r2SCAN gives ordered Cs₀.₅Rb₀.₅CdF₃ (#123) an electron DOS mass m_de of 0.44 m_0, an effective DOS N_c (T = 300 K) of 7.2e+18 cm^-3, a gap to the next-higher conduction band of 2.15 eV, an effective hole mass of 1.1 m_0, a valence-band density-of-states effective mass of 6.3 m_0 and an effective DOS N_v (T = 300 K) of 4e+20 cm^-3.

r2SCAN predicts that Zn₂CuSr₂P₃ (#194) has an electron DOS mass m_de of 1.2 m_0, an effective DOS N_c (T = 300 K) of 3.3e+19 cm^-3, a gap to the next-higher conduction band of 0.07 eV, an effective hole mass of 0.38 m_0, a valence-band density-of-states effective mass of 0.86 m_0 and an effective DOS N_v (T = 300 K) of 2e+19 cm^-3.

r2SCAN predicts that x-Ca₂SiO₄ (#14) has an electron DOS mass m_de of 0.52 m_0, an effective DOS N_c (T = 300 K) of 9.4e+18 cm^-3, a gap to the next-higher conduction band of 1.05 eV, an effective hole mass of 16 m_0, a valence-band density-of-states effective mass of 17 m_0 and an effective DOS N_v (T = 300 K) of 1.7e+21 cm^-3.

r2SCAN gives ScLiSe₂ (#166) an electron DOS mass m_de of 1.7 m_0, an effective DOS N_c (T = 300 K) of 5.3e+19 cm^-3, a gap to the next-higher conduction band of 1.58 eV, an effective hole mass of 0.58 m_0, a valence-band density-of-states effective mass of 1.4 m_0 and an effective DOS N_v (T = 300 K) of 4.3e+19 cm^-3.

r2SCAN gives NiSr₂H₆ (#64) an electron DOS mass m_de of 1.7 m_0, an effective DOS N_c (T = 300 K) of 5.5e+19 cm^-3, a gap to the next-higher conduction band of 0.00 eV, an effective hole mass of 0.69 m_0, a valence-band density-of-states effective mass of 11 m_0 and an effective DOS N_v (T = 300 K) of 9.4e+20 cm^-3.

r²SCAN+rVV10 predicts that C10H18O6 (P21/c) has an electron DOS mass m_de of 2.8 m_0, an effective DOS N_c (T = 300 K) of 1.2e+20 cm^-3, a gap to the next-higher conduction band of 0.00 eV, an effective hole mass of 8.8 m_0, a valence-band density-of-states effective mass of 8.7 m_0 and an effective DOS N_v (T = 300 K) of 6.4e+20 cm^-3.

r²SCAN+rVV10 gives C₂₀H₁₄CuO₁₀ (#2) an electron DOS mass m_de of 8.5 m_0, an effective DOS N_c (T = 300 K) of 6.2e+20 cm^-3, an energy separation to the next conduction band of the same spin of 0.34 eV, a separation between the spin-up and spin-down conduction band minima of 0.42 eV, an effective hole mass of 40 m_0 and a valence-band density-of-states effective mass of 8.7 m_0.

r²SCAN+rVV10 gives BiLaSe₃ (#62) an electron DOS mass m_de of 1.8 m_0, an effective DOS N_c (T = 300 K) of 5.9e+19 cm^-3, a gap to the next-higher conduction band of 0.00 eV, an effective hole mass of 0.76 m_0, a valence-band density-of-states effective mass of 1.5 m_0 and an effective DOS N_v (T = 300 K) of 4.7e+19 cm^-3.

r2SCAN predicts that Ba₂HCl₂F (#129) has an electron DOS mass m_de of 0.73 m_0, an effective DOS N_c (T = 300 K) of 1.6e+19 cm^-3, a gap to the next-higher conduction band of 0.46 eV, an effective hole mass of 7.4 m_0, a valence-band density-of-states effective mass of 12 m_0 and an effective DOS N_v (T = 300 K) of 1.1e+21 cm^-3.

r2SCAN gives ordered Na₀.₅Li₀.₅O (#194) an electron DOS mass m_de of 0.66 m_0, an effective DOS N_c (T = 300 K) of 1.3e+19 cm^-3, a gap to the next-higher conduction band of 2.54 eV, an effective hole mass of 3.9 m_0, a valence-band density-of-states effective mass of 5.9 m_0 and an effective DOS N_v (T = 300 K) of 3.6e+20 cm^-3.

r2SCAN predicts that TmHO (#216) has an electron DOS mass m_de of 2.3 m_0, an effective DOS N_c (T = 300 K) of 8.7e+19 cm^-3, a gap to the next-higher conduction band of 3.02 eV, an effective hole mass of 1.5 m_0, a valence-band density-of-states effective mass of 6.9 m_0 and an effective DOS N_v (T = 300 K) of 4.6e+20 cm^-3.

r²SCAN+rVV10 predicts that TcHF₆ (#2) has an electron DOS mass m_de of 16 m_0, an effective DOS N_c (T = 300 K) of 1.6e+21 cm^-3, an energy separation to the next conduction band of the same spin of 2.81 eV, a separation between the spin-up and spin-down conduction band minima of 0.85 eV, an effective hole mass of 9.3 m_0 and a valence-band density-of-states effective mass of 6.5 m_0.

r²SCAN+U gives La2NiO4 (Cmce) an electron DOS mass m_de of 1.0 m_0, an effective DOS N_c (T = 300 K) of 2.7e+19 cm^-3, an energy separation to the next conduction band of the same spin of 0.65 eV, an effective hole mass of 1.1 m_0, a valence-band density-of-states effective mass of 2.3 m_0 and an effective DOS N_v (T = 300 K) of 8.5e+19 cm^-3.

r²SCAN+rVV10 gives C15H13Cl2N3O5 (Cc) an electron DOS mass m_de of 25 m_0, an effective DOS N_c (T = 300 K) of 3.1e+21 cm^-3, a gap to the next-higher conduction band of 0.00 eV, an effective hole mass of 19 m_0, a valence-band density-of-states effective mass of 9.9 m_0 and an effective DOS N_v (T = 300 K) of 7.8e+20 cm^-3.

r²SCAN+rVV10 predicts that C₁₁H₁₁BrO₂ (#2) has an electron DOS mass m_de of 11 m_0, an effective DOS N_c (T = 300 K) of 9e+20 cm^-3, a gap to the next-higher conduction band of 0.20 eV, an effective hole mass of 21 m_0, a valence-band density-of-states effective mass of 12 m_0 and an effective DOS N_v (T = 300 K) of 1e+21 cm^-3.

r2SCAN predicts that Gd₆PoO₁₂ (#148) has an electron DOS mass m_de of 1.2 m_0, an effective DOS N_c (T = 300 K) of 3.3e+19 cm^-3, an energy separation to the next conduction band of the same spin of 3.08 eV, an effective hole mass of 5.5 m_0, a valence-band density-of-states effective mass of 15 m_0 and an effective DOS N_v (T = 300 K) of 1.5e+21 cm^-3.

r²SCAN+U gives GaNi₃Li₂O₈ (#12) an electron DOS mass m_de of 0.79 m_0, an effective DOS N_c (T = 300 K) of 1.7e+19 cm^-3, an energy separation to the next conduction band of the same spin of 0.10 eV, a separation between the spin-up and spin-down conduction band minima of 0.02 eV, an effective hole mass of 1.9 m_0 and a valence-band density-of-states effective mass of 1.4 m_0.

r2SCAN predicts that Al₂CuAgSe₄ (#121) has an electron DOS mass m_de of 0.16 m_0, an effective DOS N_c (T = 300 K) of 1.7e+18 cm^-3, a gap to the next-higher conduction band of 1.13 eV, an effective hole mass of 1.0 m_0, a valence-band density-of-states effective mass of 2.0 m_0 and an effective DOS N_v (T = 300 K) of 6.9e+19 cm^-3.

r2SCAN gives Ag₆SrO₄ (#52) an electron DOS mass m_de of 1.2 m_0, an effective DOS N_c (T = 300 K) of 3.2e+19 cm^-3, a gap to the next-higher conduction band of 0.40 eV, an effective hole mass of 3.7 m_0, a valence-band density-of-states effective mass of 4.1 m_0 and an effective DOS N_v (T = 300 K) of 2.1e+20 cm^-3.

r2SCAN gives Li5BSe4 (Pmmn) an electron DOS mass m_de of 1.1 m_0, an effective DOS N_c (T = 300 K) of 3e+19 cm^-3, a gap to the next-higher conduction band of 0.25 eV, an effective hole mass of 1.3 m_0, a valence-band density-of-states effective mass of 3.8 m_0 and an effective DOS N_v (T = 300 K) of 1.9e+20 cm^-3.

r²SCAN+U+rVV10 gives MnPbKBr₅ (#15) an electron DOS mass m_de of 2.9 m_0, an effective DOS N_c (T = 300 K) of 1.3e+20 cm^-3, an energy separation to the next conduction band of the same spin of 0.10 eV, an effective hole mass of 2.0 m_0, a valence-band density-of-states effective mass of 3.3 m_0 and an effective DOS N_v (T = 300 K) of 1.5e+20 cm^-3.

r²SCAN+rVV10 gives C₁₂H₁₆Br₂ (#14) an electron DOS mass m_de of 2.8 m_0, an effective DOS N_c (T = 300 K) of 1.1e+20 cm^-3, a gap to the next-higher conduction band of 0.22 eV, an effective hole mass of 2.7 m_0, a valence-band density-of-states effective mass of 4.6 m_0 and an effective DOS N_v (T = 300 K) of 2.5e+20 cm^-3.

r²SCAN+rVV10 predicts that ZnTl₂Br₄ (#11) has an electron DOS mass m_de of 0.88 m_0, an effective DOS N_c (T = 300 K) of 2.1e+19 cm^-3, a gap to the next-higher conduction band of 0.16 eV, an effective hole mass of 1.2 m_0, a valence-band density-of-states effective mass of 3.5 m_0 and an effective DOS N_v (T = 300 K) of 1.7e+20 cm^-3.

r²SCAN+rVV10 gives C₆H₁₀Br₂HgN₂S₄ (#2) an electron DOS mass m_de of 5.2 m_0, an effective DOS N_c (T = 300 K) of 2.9e+20 cm^-3, a gap to the next-higher conduction band of 0.02 eV, an effective hole mass of 9.1 m_0, a valence-band density-of-states effective mass of 11 m_0 and an effective DOS N_v (T = 300 K) of 9e+20 cm^-3.